We ran DFT (PBEsol) on Pt₃Ir₂Co in No. 65 and found that its cell volume (Z = 4) is 337.1 Å³.
When NaCl-type gadolinium bismuthide is calculated with r2SCAN meta-GGA, the cell volume (Z = 4) is 259.8 Å³.
When Y₂CS in No. 166 is calculated with HISS, the cell volume (hexagonal axes) is 226.5 Å³ and the number of formula units Z is 3.
We ran EAM (force field) on Fe₂PtNi₅ in No. 55 and found that its cell volume is 180.2 Å³, its number of formula units Z is 2 and its volume per atom is 11.26 Å³.
We ran r2SCAN meta-GGA on Zr₂IrSn in No. 123 and found that its cell volume (4 atoms) is 79.08 Å³ and its volume per atom is 19.77 Å³.
We ran SevenNet-l3i5 (machine-learned potential) on Ba₂HfCrO₆ in No. 123 and found that its cell volume is 138.9 Å³ and its number of atoms in the cell is 10.
We ran r2SCAN+rVV10 on Ca₃Tl₅ in No. 63 and found that its cell volume (Z = 4) is 892.5 Å³.
We ran r2SCAN+U on NiCrAc₂O₆ in No. 139 and found that its cell volume (20 atoms) is 244.0 Å³.
When Ca₂P in No. 58 is calculated with HSE06 hybrid DFT, the cell volume is 193.6 Å³, the number of atoms in the cell is 6 and the volume per atom is 32.26 Å³.
We ran DFT (PBE) on CrVO₃ in No. 15 and found that its cell volume is 442.8 Å³ and its number of atoms in the cell is 40.
We ran DFT (PBEsol) on Fe in Fm-3m (remark: doubtful) and found that its cell volume (4 atoms) is 39.43 Å³.
When Ba2TiPbO6 in P4/mmm is calculated with MACE-MPA-0 (machine-learned potential), the cell volume (10 atoms) is 147.5 Å³.
We ran DFT (PBEsol) on LaIrSi in P4/nmm and found that its cell volume (Z = 2) is 123.7 Å³.
We ran PBE0 on Ba₂₃Sr₆NiO₃₀ in No. 1 and found that its cell volume is 1212 Å³ and its number of formula units Z is 1.
We ran r2SCAN+rVV10 on elpasolite Cs₂KLuF₆ and found that its cell volume (40 atoms) is 800.8 Å³.
We ran DFT (PBEsol) on NaMg₁₄Nb in No. 187 and found that its cell volume (Z = 1) is 353.6 Å³.